Calculated properties

YMo6Se8 in R-3; r²SCAN; mean Bader basin volume V<sub>Bader</sub> of Y: 16.2 Å3; mean Bader basin volume V<sub>Bader</sub> of Mo: 14.2 Å3; mean Bader basin volume V<sub>Bader</sub> of Se: 26.0 Å3
RhSiTe<sub>3</sub> in R-3, No. 148; r2SCAN+rVV10; electron affinity of an isolated layer: 4.24 eV; layer thickness between outermost atomic planes: 3.25 Å; layer strain upon isolation from the bulk: -0.4 %; layer-to-layer distance in the crystal: 6.70 Å; shortest distance between atoms in adjacent layers: 4.08 Å
GaPtAg<sub>6</sub> in P4/mmm, No. 123; r²SCAN; calculated band gap: 0.00 eV
Sc<sub>3</sub>MgC in P6<sub>3</sub>/mmc, No. 194; r²SCAN; plasma frequency: 1.98 eV; root mean square (RMS) electron velocity on the Fermi surface: 2.85 ×10⁵ m/s; interconnect figure of merit ρλ: 38.1 ×10⁻¹⁶ Ω m²; smallest principal plasma frequency: 1.57 eV; max. plasma freq.: 2.60 eV; electrical resistivity times electron mean free path (ρ·λ) for transport along the best axis: 21.9 ×10⁻¹⁶ Ω m²
CuCrP<sub>2</sub>S<sub>6</sub> in P2<sub>1</sub>/c, No. 14; r2SCAN+rVV10; 46 component of the elastic stiffness tensor in Voigt notation: -0.6 GPa
PdAgAuIn in F-43m; r²SCAN; free-carrier plasma energy without interband screening: 8.29 eV; plasmonic quality factor −ε<sub>1</sub>/ε<sub>2</sub> at 633 nm: 4.9; fraction of incident sunlight absorbed by an opaque specimen: 22 %; daylight transmittance of a 10 nm film: 60 %; mean ε2 over 800–2500 nm (interband only, no Drude term): 7.3
FeUO4 in Pca21; r2SCAN+U shifted to the HSE06 gap; a-axis refractive index at 589 nm: 2.61; refractive index n<sub>b</sub> at 589 nm: 2.51; refractive index along the c axis at 589 nm: 2.40
CuAg<sub>3</sub>Au<sub>4</sub> in I4/mmm, No. 139; r²SCAN; shear modulus of elasticity: 28.2 GPa; Young modulus: 78.9 GPa; Poisson ratio (ν): 0.40; volumetric mass density: 14.6 g cm⁻³; inverse volume compressibility: 133 GPa; universal anisotropy index (5G_V/G<sub>R</sub> + K<sub>V</sub>/K<sub>R</sub> − 6): 0.99
Zr3PtPd2Al3 in P-62m; GGA-PBEsol; atomic volume: 17.4 Å3/atom
Hf<sub>2</sub>RhIr in Cmcm, No. 63; DFT-LDA; shear modulus of elasticity: 72 GPa; Young modulus: 195 GPa
ScAg2Zn6 in Immm; r²SCAN; Sc 3d partial density of states at the Fermi level per eV per Sc atom: 0.87; Ag 4d partial density of states at the Fermi level per eV per Ag atom: 0.041; Zn 3d partial density of states at the Fermi level per eV per Zn atom: 0.006
InAs(100) [F-43m]/BiInO<sub>3</sub>(110) [Pna2<sub>1</sub>], coincidence cell 2; r2SCAN+rVV10 with HSE06 band edges; valence band offset E<sub>v</sub>(InAs) − E<sub>v</sub>(BiInO<sub>3</sub>): 2.04 eV; conduction band offset E<sub>c</sub>(InAs) − E<sub>c</sub>(BiInO<sub>3</sub>): -1.51 eV